Formula  Space group  Case  Functional  Remark  Result
monoclinic Al$_9$Mn$_3$Sr  C2/m, no. 12  -  r2SCAN, from the optical spectrum  -  intraband plasma energy ħω_p 2.54 eV
cubic IrCaSr$_2$O$_6$  Fm$\bar{3}$m, no. 225  -  r2SCAN shifted to the HSE06 gap  -  589 nm absorption coefficient due to k-conserving transitions 0.61 per μm; ideal solar cell efficiency for a 0.5 μm thick absorber with direct absorption only 14.0 %
monoclinic CaSrRb$_2$F$_6$  P2$_1$/c, no. 14  -  r2SCAN  -  zz component of the Rb electric-field-gradient tensor in its principal axis system -2.44 ×10²¹ V/m²; rubidium electric field gradient (EFG) asymmetry parameter 0.57; Rb quadrupolar coupling constant C$_Q$ (absolute value) 7.87 MHz; highest-frequency Rb NQR line 4.14 MHz; zz component of the Sr electric-field-gradient tensor in its principal axis system 0.84 ×10²¹ V/m²; strontium electric field gradient (EFG) asymmetry parameter 0.14
tetragonal Sn$_2$Pd$_9$Mg  P4/mmm, no. 123  -  r2SCAN  -  calculated band gap including spin-orbit coupling 0.00 eV
FeGa$_3$(001)/Rb$_2$HgO$_2$(001) heterojunction  -  -  r2SCAN+rVV10 with HSE06 band edges  -  ΔE$_v$ (FeGa$_3$ relative to Rb$_2$HgO$_2$) 2.59 eV; ΔE$_c$ (FeGa$_3$ relative to Rb$_2$HgO$_2$) 0.12 eV
C23H32N4  P1  -  r2SCAN+rVV10  -  energy separation ΔE to the next valence band 0.07 eV
cubic SnPdLaLi  F$\bar{4}$3m, no. 216  -  r2SCAN  -  ΔE$_f$ -0.80 eV atom⁻¹
alpha-BaZrP$_2$O$_8$  -  mobile electrons  r2SCAN + SOC  -  thermopower at 300 K for a doping level of 1e+18 cm⁻³ -696 μV K⁻¹; thermopower at 300 K for a doping level of 1e+19 cm⁻³ -498 μV K⁻¹; thermopower at 300 K for a doping level of 1e+20 cm⁻³ -302 μV K⁻¹; thermopower at 300 K for a doping level of 1e+21 cm⁻³ -115 μV K⁻¹
orthorhombic In$_3$Hf$_2$Mg$_3$  Pmmm, no. 47  -  r2SCAN  -  color coordinate L* 80; colour parameter a* -2; b* 5; chroma (C*$_{ab}$) 5
monoclinic SnSr$_2$I$_6$  C2/m, no. 12  atomically thin sheet, 1L  r2SCAN+D3(BJ)  -  cleavage energy E$_{cl}$ 0.15 J/m2
hexagonal RuFe$_3$Hf$_2$  P6$_3$/mmc, no. 194  -  r2SCAN  -  color coordinate L* 81; colour parameter a* 1; b* 2; chroma (C*$_{ab}$) 3
trigonal TcRb$_2$F$_6$  P$\bar{3}$m1, no. 164  -  HSE06  -  calculated electronic band gap 4.46 eV
trigonal VSnCaF$_6$  P$\bar{3}$1c, no. 163  -  HSE06  -  calculated minimum vertical gap between the valence and conduction bands 2.91 eV; calculated band gap including spin-orbit coupling 2.83 eV
Li3Mn2ZrSe6  C2/m  -  r2SCAN  -  minimum manganese–selenium bond distance d$_{min}$ 2.65 angstrom; minimum zirconium–selenium bond distance d$_{min}$ 2.68 angstrom; minimum lithium–selenium bond distance d$_{min}$ 2.73 angstrom
tetragonal AlCd$_4$Hf$_5$  P4/mmm, no. 123  (001) in-plane biaxial strain of +1.5%  r2SCAN  doubtful  elastic strain energy 2.756 meV/atom
tetragonal Cu$_2$BeI$_4$  I$\bar{4}$2m, no. 121  copper-site platinum, substituted fraction x = 1/10  HSE06  -  calculated widest gap in the density of states around E$_F$ 2.005 eV; calculated electronic gap between occupied and empty levels 1.125 eV; net spin magnetization integrated over the cell 1 μ_B; max. atomic spin moment m$_s$ 0.654 μ_B